[PET-OMat-S (machine-learned potential)] Y₂ZnNi₃ (R-3m) (remark: without LO-TO splitting): highest Γ-point phonon frequency = 251 cm⁻¹